Simulation summary

DFT-r2SCAN run on cubic SnRhRuZr (F4̄3m, cubic) finished: magnetic moment = 1.0 μB/formula unit
DFT-r2SCAN run on cubic Pd₆BaO₈ (Fm3̄m, cubic) (remark: the magnetic order is undecided) finished: magnetic moment = 1.72 μB/formula unit
rev-vdW-DF2 run on rhombohedral TaIn₂Se₂ (R3m, rhombohedral) finished: magnetic moment = 0.00 μB/formula unit
DFT-PBE run on rhombohedral MnBaSbF (R3̄m, rhombohedral) finished: magnetic moment = 0.00 μB/formula unit
MN15-L run on tetragonal Ni₃Rh₂ (I4/mmm, tetragonal) finished: magnetic moment = 4.59 μB/formula unit
DFT-r2SCAN run on monoclinic SnUNa₂S₄ (P2/m, monoclinic) finished: magnetic moment = 0.00 μB/formula unit
DFT (LDA) run on hexagonal Al₅Co₃Ru₂ (P6̄m2, hexagonal) (remark: another spin order may be lower) finished: magnetic moment = 1.37 μB/formula unit
DFT-r2SCAN run on orthorhombic ZnLa₂O₄ (Pnma, orthorhombic) finished: magnetic moment = 0.00 μB/formula unit
DFT-r2SCAN run on monoclinic Rh₄Si₃As (Pm, monoclinic) finished: magnetic moment = 0.00 μB/formula unit
r2SCAN+rVV10 run on trigonal TcIn₃₆Te₁₈Se₁₇ (P3m1, trigonal) (remark: the magnetic order is undecided) finished: magnetic moment = 3.00 μB/formula unit
r2SCAN+rVV10 run on trigonal MnBiTe₂I (P3m1, trigonal) finished: magnetic moment = 0.00 μB/formula unit
DFT-r2SCAN run on orthorhombic CaLiN (Pnma, orthorhombic) finished: magnetic moment = 0.00 μB/formula unit
DFT-r2SCAN run on LiCoO2 (Pmma) finished: magnetic moment = 0.00 μB/formula unit
r2SCAN+rVV10 run on orthorhombic RhGeTe (Pbca, orthorhombic) finished: magnetic moment = 0.00 μB/formula unit
DFT-PBEsol run on rocksalt ScAs (Fm3̄m, cubic) finished: magnetic moment = 0.00 μB/formula unit
r2SCAN+rVV10 run on cubic InLa₃I₃ (Pm3̄m, cubic) finished: magnetic moment = 0.00 μB/formula unit